film of Fm-3m Al (111) on P6$_{3}$mc CdSe (11-20) by r2SCAN+rVV10 → shortest interatomic distance across the interface 2.51 angstrom, interfacial dipole shift -0.44 eV
Ir$_{2}$MnGe (Fm-3m), fixed ZnIr$_{2}$Ge cell by PBEsol+DMFT → max. long-lived d moment (PM state) 3.765 μB, largest equal-time local magnetic moment of any d shell 3.886 μB
UPaRb$_{2}$Se$_{6}$ (Fm-3m) by r2SCAN+rVV10 shifted to the HSE06 gap → RI (long-wavelength limit) 3.03, high-frequency dielectric constant 9.17, n at 589 nm 2.61, direct absorption onset at α = 1 μm⁻¹ 1.09 eV, calculated E$_{onset}$ − E$_{g}$ 0.04 eV, direct absorption onset at α = 10 μm⁻¹ 1.21 eV
ZrCaLi$_{2}$Cl$_{8}$ (P-1) by r2SCAN+rVV10 → VB1–VB2 splitting 0.06 eV
β-SnSe (Cmcm) by r2SCAN+rVV10 (remark: has imaginary modes; without LO-TO splitting) → highest phonon wavenumber at q = 0 (without LO–TO splitting) 171 1/cm
Zr$_{3}$Lu$_{4}$O$_{12}$ (P-1) by r²SCAN → high-frequency dielectric constant 4.30, vibrational part of the static dielectric constant 16.0, refractive index n 2.07, optical anisotropy Δn 0.054, reflectance R (hν < E$_{g}$) 0.122, optical polarizability 30.2 Å³ per formula unit
IrLa$_{4}$AsS$_{2}$ (P2/m) by r2SCAN+rVV10 → ΔE$_{f}$ -1.83 eV/atom
PdNi$_{2}$V (I4/mmm) by r²SCAN → plasma energy ħω_p 3.86 eV, rms Fermi velocity ⟨v_F²⟩^(1/2) 3.22 ×10⁵ m/s, interconnect figure of merit ρλ 11.5 ×10⁻¹⁶ Ω m², lowest free-carrier plasma energy 3.32 eV, ω$_{p}$,max 4.10 eV, ρ × λ (best axis) 10.1 ×10⁻¹⁶ Ω m²
amorphous Co60Si20Zr12Mo8 by r²SCAN (remark: a learned potential made the glass) → density 7.806 g/cm³, formation energy -0.167 eV/atom
Cu3Au-type InMg$_{3}$ by r²SCAN → ΔE$_{f}$ -0.11 eV/atom
AlPd$_{2}$Y$_{3}$(110) surface (P4/mmm), 7.3-Å-thick slab by AM05 (remark: doubtful: it includes the strain energy of another functional's geometry) → surface energy per unit area 1.25 J m⁻²
Pd5NiGeSi2 (Amm2), (010) surface, 16.9 Å film by r2SCAN+rVV10 → D(E) averaged from about 0.2 eV below to about 0.2 eV above E$_{F}$ 0.220 states/eV per atom